CaHg2 [No. 191]
functional: r²SCAN
magnetic moment: 0.00 μB/formula unit

ScTiGa [No. 129]
functional: AM05
remark: doubtful: the run may have ended in a false, metastable or unconverged electronic or spin state
total spin moment: 0.00 μB per formula unit

SrHf2CoP4 [R-3m]
functional: r²SCAN
net magnetic moment: 0.00 μB/formula unit

Li4MgF6 [No. 5]
functional: HSE06
total spin moment: 0.00 μB/formula unit

CoMnB [Fmmm]
functional: PBEsol
net magnetic moment: 2.08 μB/formula unit

Mg4ZnO5 [No. 12]
functional: r²SCAN
magnetic moment per formula unit: 0.00 μB

Cr2WRh9 [No. 164]
functional: HSE06
remark: another spin order may be lower
net magnetic moment: 4.64 μB/formula unit

K2Cu3O2I [No. 166]
functional: r²SCAN
magnetic moment per formula unit: 0.00 μB

Zr2FeIr2CoAl2 [P-4m2]
functional: r²SCAN
remark: other calculations of this phase find no net moment
net magnetisation per formula unit: 0.98 μB

Y3CSb [No. 127]
functional: rev-vdW-DF2
total spin moment: 0.00 μB per formula unit

Sr4Al2Sb2Se3 [No. 166]
functional: r²SCAN
magnetic moment per formula unit: 0.00 μB

magnesiochromite (magnesium chromite)
functional: r2SCAN+U+rVV10
magnetic moment: 0.00 μB per formula unit

Ca2CrF6 [No. 51]
functional: r2SCAN+U
magnetic moment: 0.00 μB/formula unit

MnZnGa4O8 [No. 216]
functional: r²SCAN
remark: another spin order may be lower
total spin moment: 5.00 μB per formula unit

LiGeCl3 [No. 198]
functional: r2SCAN+rVV10
magnetic moment: 0.00 μB per formula unit

Cs2PbB6O12 [No. 148]
functional: r2SCAN+rVV10
magnetic moment: 0.00 μB/formula unit

Fe3Sc5O12 [No. 157]
functional: r²SCAN
magnetic moment: 0.00 μB/formula unit

CdAl2GeN4 [No. 31]
functional: r²SCAN
total spin moment: 0.00 μB/formula unit

Mg16TiSn15As16P16 [No. 5]
functional: HSEsol
magnetic moment: 0.00 μB/formula unit

W2Mn3As4 [No. 194]
functional: PBE
remark: another spin order may be lower
total spin moment: 9.41 μB per formula unit

SrNi2Si [No. 59]
functional: r2SCAN+rVV10
total spin moment: 0.00 μB/formula unit

BaCd(O2)2 [No. 14]
functional: r2SCANh
magnetic moment: 0.00 μB per formula unit

Sc2CrAg [No. 123]
functional: r²SCAN
remark: another spin order may be lower
total magnetic moment: 2.46 μB per formula unit

Li3FeMoO5 [No. 2]
functional: r2SCAN+U
magnetic moment per formula unit: 0.00 μB